First-principles data

When Al5Sb4Bi (R3m) is calculated with DFT (PBE), the cell volume (hexagonal axes) is 924.6 Å³ and the number of atoms in the cell is 30.
When strontium phosphide (C2/m, no. 12) is calculated with r2SCAN meta-GGA, the cell volume is 980.1 Å³ and the number of atoms in the cell is 30.
When SrCd₂ (Imma, no. 74) is calculated with SOGGA, the cell volume is 330.9 Å³ and the number of atoms in the cell is 12.
We ran BEEF-vdW on LaLiSTe (R3̄m, no. 166) and found that its cell volume (hexagonal axes, 24 atoms) is 676.8 Å³.
We ran optPBE-vdW on Ru2SiGe (P3m1) and found that its cell volume is 162.4 Å³, its number of formula units Z is 3 and its volume per atom is 13.53 Å³.
We ran r2SCAN+U on K₃PuF₆ (P2₁/c, no. 14) and found that its cell volume (20 atoms) is 389.0 Å³.
We ran r2SCAN+U+rVV10 on NiPtCl₆ (P3̄1c, no. 163) and found that its cell volume (Z = 2) is 354.2 Å³ and its volume per atom is 22.14 Å³.
When BaZnI4 (I41/a) is calculated with HSEsol, the cell volume is 946.8 Å³ and the number of atoms in the cell is 24.
When SrGeN₂ (P4/nmm, no. 129) is calculated with PBE+D2, the cell volume (Z = 2) is 112.4 Å³ and the volume per atom is 14.05 Å³.
We ran r2SCAN meta-GGA on BaPd2Cd9 (I41/amd) and found that its cell volume (Z = 4) is 1059 Å³.
When CaMg₂BN₃ (P4/mmm, no. 123) is calculated with DFT (PBE), the cell volume is 87.71 Å³, the number of atoms in the cell is 7 and the volume per atom is 12.53 Å³.
When SrBeAsH (P3m1, no. 156) is calculated with SevenNet-0 (machine-learned potential), the cell volume (Z = 1) is 66.72 Å³ and the volume per atom is 16.68 Å³.
When NaCd₁₂In (Ima2, no. 46) is calculated with r2SCAN meta-GGA, the cell volume is 1333 Å³, the number of formula units Z is 4 and the volume per atom is 23.81 Å³.
We ran r2SCAN+D3(BJ)-ATM on NaHCl2 (Pnnm) and found that its cell volume is 161.8 Å³, its number of atoms in the cell is 8 and its volume per atom is 20.22 Å³.
We ran r2SCAN meta-GGA on Na₆AlF₁₂ (R3̄, no. 148) and found that its cell volume (hexagonal axes) is 723.3 Å³ and its number of atoms in the cell is 57.
When Co₂PtNi₃Al₆ (P2/m, no. 10) is calculated with PET-OMat-S (machine-learned potential), the cell volume (Z = 1) is 148.9 Å³.
We ran DFT (PBEsol) on Ta4Co5 (I4/mmm) and found that its cell volume is 238.9 Å³ and its number of formula units Z is 2.
When BaCu2SnS4 (Ama2) is calculated with r2SCAN+rVV10, the cell volume (Z = 4) is 736.6 Å³.
When BaCaRuInO6 (F-43m) is calculated with DFT (PBEsol) (remark: not the ground state), the cell volume is 526.7 Å³, the number of formula units Z is 4 and the volume per atom is 13.17 Å³.
We ran DFT-LDA on SnZnTeSe (R3m) and found that its cell volume (hexagonal axes, 24 atoms) is 638.9 Å³.
We ran r2SCAN+D3(BJ)-ATM on Ca₂CdSeO₆ (R3̄, no. 148) and found that its cell volume (hexagonal axes, 30 atoms) is 357.8 Å³.
When Mg₃Ca (Pm3̄m, no. 221) is calculated with PET-OMAD-S (machine-learned potential), the cell volume is 105.6 Å³, the number of atoms in the cell is 4 and the volume per atom is 26.40 Å³.
We ran DFT (PBEsol) on FeRuCoNi (Fmmm) and found that its cell volume is 358.9 Å³ and its number of formula units Z is 8.
When zirconium orthosilicate (P321, no. 150) is calculated with DFT (PBEsol), the cell volume (Z = 2) is 244.4 Å³.
We ran r2SCAN meta-GGA on Rb4RuF6 (R-3c) and found that its cell volume (hexagonal axes) is 1249 Å³ and its number of atoms in the cell is 66.
We ran r2SCAN+rVV10 on Y6BiAs3P2 (C2/m) and found that its cell volume (Z = 2) is 598.3 Å³.
When Mg₅FeNi₂O₈ (P4/mmm, no. 123) is calculated with HSE06 hybrid DFT (remark: not the ground state), the cell volume (16 atoms) is 150.0 Å³ and the volume per atom is 9.374 Å³.
When filled skutterudite PrFe₄P₁₂ is calculated with HSE06+D3, the cell volume is 447.8 Å³, the number of atoms in the cell is 34 and the volume per atom is 13.17 Å³.
We ran r2SCAN meta-GGA on NaLaPd2 (Fm-3m) and found that its cell volume (16 atoms) is 351.5 Å³ and its volume per atom is 21.97 Å³.
When ordered Si₀.₂₅Ge₀.₇₅O₂ (P3m1, no. 156) is calculated with rigid-ion Morse (force field), the cell volume (12 atoms) is 237.9 Å³.
We ran HSE06 hybrid DFT on PbGe₇ (Pmm2, no. 25) and found that its cell volume (Z = 1) is 199.3 Å³.
We ran optB88-vdW on ordered W₀.₅Mo₀.₅S₂ (Pmma, no. 51) and found that its cell volume is 221.9 Å³ and its number of atoms in the cell is 12.